tetragonal Pd₂MnAl (space group P4/mmm, #123) was studied in r2SCAN, where its convex hull distance ΔE_hull equals 29 meV atom⁻¹, its crystal binding energy relative to isolated atoms equals 4.46 eV/atom, its N(E_F) equals 0.40 per eV per atom, its bare Sommerfeld coefficient equals 3.76 mJ/(mol K²) and its calculated density equals 8.41 g/cc. Within r2SCAN+U, monoclinic K₃SrCe₂O₆ (space group C2/m, #12) is found to have a convex hull distance ΔE_hull of 0.0 meV atom⁻¹, a N(E_F) of 0.70 per eV per atom, a bare Sommerfeld coefficient of 19.8 mJ/(mol K²) and a calculated density of 4.55 g/cc. Pd11In5 (space group P2/m) was studied in r2SCAN, where its convex hull distance ΔE_hull equals 7 meV atom⁻¹, its crystal binding energy relative to isolated atoms equals 4.11 eV/atom, its N(E_F) equals 0.23 per eV per atom, its bare Sommerfeld coefficient equals 8.8 mJ/(mol K²) and its calculated density equals 11.07 g/cc. Within r2SCAN, orthorhombic LaInS₃ (space group Pnma, #62) is found to have a phonon contribution to the entropy (T = 50 K) of 17.5 J/(mol K), a phonon contribution to the entropy (T = 100 K) of 55.5 J/(mol K), a phonon contribution to the entropy (T = 200 K) of 120.0 J/(mol K), a phonon contribution to the entropy (T = 298 K) of 165.0 J/(mol K), a phonon contribution to the entropy (T = 600 K) of 249.0 J/(mol K) and a phonon contribution to the entropy (T = 1000 K) of 311.5 J/(mol K).